## Ba6Bi3O (Cmc21), wavelength: 633, thickness: 10
PBEsol, for the best-conducting or the mean polarisation results
remark: above a zero of ε1 at 0.63 eV that is too damped to count
lowest plasmon energy for the electric field along the most conductive direction or averaged over directions: 8.70 eV